Calculated properties

crystal & theory & remark & result \\
\hline
TiO₂(101) (I4₁/amd) grown on cubic LaAlO₃(110) & r²SCAN+rVV10 & - & work of separation 1.64 J/m2; shortest film–substrate distance 1.88 Å; dipole-induced potential shift at the interface 1.00 eV \\
hexagonal NbGe₂(0001) grown on cubic Pd(111) & r²SCAN+rVV10 & - & work of separation 4.36 J/m2; shortest film–substrate distance 2.53 Å; interfacial contact potential -1.17 eV \\
cubic RuTe₂(111) grown on rhombohedral ZrCl₂(0001) & r²SCAN+rVV10 & - & work of separation 0.29 J/m2; shortest film–substrate distance 3.57 Å; dipole-induced potential shift at the interface 0.82 eV \\
orthorhombic WTe₂(001) grown on hexagonal Tm(0001) & r²SCAN+rVV10 & - & work of separation 2.13 J/m2; shortest film–substrate distance 2.94 Å; interfacial contact potential 1.30 eV \\
P63/mmc TiSe(10-10) on Pm-3m MgAg(110) & r²SCAN+rVV10 & - & work of separation 1.03 J/m2; shortest film–substrate distance 2.53 Å; interfacial contact potential -0.00103 eV \\
P63/mmc Cd(0001) on R-3m Ba3As2O8(0001) & r²SCAN+rVV10 & this method failed a lab check: work of separation & work of separation 0.480 J/m2 \\
tetragonal MgTa₂O₆(100) grown on cubic GeTe(100) & r²SCAN+rVV10 & - & work of separation 0.275 J/m2; shortest film–substrate distance 2.79 Å; dipole-induced potential shift at the interface 0.216 eV \\
I41/amd Sn(110) on P4/nmm ZrSiSe(001) & r²SCAN+rVV10 & - & work of separation 0.398 J/m2; shortest film–substrate distance 2.96 Å; interfacial contact potential -0.313 eV \\
cubic SmRh(100) grown on cubic YMg(100) & r²SCAN+rVV10 & - & work of separation 4.09 J/m2; shortest film–substrate distance 2.63 Å; interfacial contact potential 1.20 eV \\
monoclinic Ni₅Ge₃(100) grown on TaN(10-10) (P-6m2) & r²SCAN+rVV10 & - & work of separation 2.40 J/m2; shortest film–substrate distance 1.88 Å; interfacial contact potential -0.60 eV \\
P63/mmc Ho(10-11) on Pmn21 AgCd2GaS4(100) & r²SCAN+rVV10 & this method failed a lab check: work of separation & work of separation 3.71 J/m2 \\
I41/amd Sn(100) on Fm-3m La(100), fit 4 & r²SCAN+rVV10 & - & work of separation 2.12 J/m2; shortest film–substrate distance 3.14 Å; interfacial contact potential 1.26 eV \\
cubic BeSe(110) grown on orthorhombic InSbS₃(001) & r²SCAN+rVV10 & - & work of separation 0.17 J/m2; shortest film–substrate distance 3.32 Å; dipole-induced potential shift at the interface -0.05 eV \\
R-3 Y6WO12(11-20) on F-43m AlP(110) & r²SCAN+rVV10 & - & work of separation 0.768 J/m2; shortest film–substrate distance 1.72 Å; dipole-induced potential shift at the interface -1.28 eV \\
AgMg(110) on a Nb₂C(0001) (anti-CdI2 type) substrate & r²SCAN+rVV10 & - & work of separation 3.21 J/m2; work of adhesion (lesser of the work of separation and twice the metal surface energy) 2.18 J/m2; equilibrium contact angle 0 degrees; interlayer distance at the interface 2.44 Å \\
orthorhombic Ni₂Si(100) grown on monoclinic Lu₂Si₂O₇(110) & r²SCAN+rVV10 & this method failed a lab check: work of separation & work of separation 1.40 J/m2 \\
hexagonal PbI₂(0001) [4H polytype] grown on hexagonal MoS₂(0001) & r²SCAN+rVV10 & - & work of separation 0.207 J/m2; shortest film–substrate distance 3.68 Å; dipole-induced potential shift at the interface -0.0712 eV \\
Cu(001) on WO3(001) (monoclinic tungsten trioxide structure) & r²SCAN+rVV10 & this method failed a lab check: a work of adhesion's change between two substrates & work of separation 0.90 J/m2; work of adhesion (lesser of the work of separation and twice the metal surface energy) 0.90 J/m2; equilibrium contact angle 124 degrees \\
P63mc CdS(11-20) on Pm-3m K3OI(110) & r²SCAN+rVV10 & - & work of separation 0.52 J/m2; shortest film–substrate distance 2.04 Å; dipole-induced potential shift at the interface 2.83 eV \\
Fm-3m LiF(100) on P63/mmc MgMoN2(10-12) & r²SCAN+rVV10 & - & work of separation 0.701 J/m2; shortest film–substrate distance 2.05 Å; dipole-induced potential shift at the interface -1.47 eV \\
monoclinic TlAsS₂(001) grown on cubic InP(100) & r²SCAN+rVV10 & - & work of separation 0.498 J/m2; shortest film–substrate distance 2.59 Å; dipole-induced potential shift at the interface -0.711 eV \\
cubic NaF(100) grown on rhombohedral GaF₃(01-12) & r²SCAN+rVV10 & - & work of separation 0.187 J/m2; shortest film–substrate distance 2.48 Å; dipole-induced potential shift at the interface -0.0263 eV \\
hexagonal AuSn(10-10) grown on rhombohedral MoS₂(0001) & r²SCAN+rVV10 & this method failed a lab check: work of separation & work of separation 0.40 J/m2 \\
Fm-3m Pb(100) on P213 RuGe(100) & r²SCAN+rVV10 & this method failed a lab check: work of separation & work of separation 1.95 J/m2 \\
hexagonal WSe₂(0001) grown on tetragonal LaCuOS(001) & r²SCAN+rVV10 & - & work of separation 0.67 J/m2; shortest film–substrate distance 2.37 Å; dipole-induced potential shift at the interface -0.37 eV \\
tetragonal HfO₂(100) grown on orthorhombic YF₃(010) & r²SCAN+rVV10 & - & work of separation 1.34 J/m2; shortest film–substrate distance 2.04 Å; dipole-induced potential shift at the interface -1.30 eV \\
rhombohedral NaTmS₂(0001) grown on cubic SiC₂N₄(110) & r²SCAN+rVV10 & - & work of separation 0.407 J/m2; shortest film–substrate distance 2.33 Å; dipole-induced potential shift at the interface -2.95 eV \\
hexagonal WN(0001) grown on rhombohedral PtCoO₂(0001) & r²SCAN+rVV10 & - & work of separation 8.23 J/m2; shortest film–substrate distance 2.67 Å; interfacial contact potential 0.0806 eV \\
P4/mmm K2PtCl4(201) on Pnma Cs2S(101) & r²SCAN+rVV10 & - & work of separation 0.312 J/m2; shortest film–substrate distance 2.92 Å; dipole-induced potential shift at the interface 1.14 eV \\
tetragonal TiAl₃(001) grown on orthorhombic CaTiO₃(010) & r²SCAN+rVV10 & this method failed a lab check: work of separation & work of separation 2.38 J/m2 \\
tetragonal Hf₅Te₄(110) grown on cubic HfRu(110) & r²SCAN+rVV10 & - & work of separation 2.09 J/m2; shortest film–substrate distance 2.76 Å; interfacial contact potential -0.935 eV \\
orthorhombic Cr₃C(010) grown on tetragonal GeO₂(101) & r²SCAN+rVV10 & this method failed a lab check: work of separation & work of separation 5.07 J/m2 \\